First-principles data

compound  space group  functional  result
ordered Cd₀.₅Zn₀.₅O  P3m1  PBEsol  unit cell volume (4 atoms) 55.75 Å³
Ti₅Be₂B₄  Immm  r2SCAN  unit cell volume (Z = 2) 254.8 Å³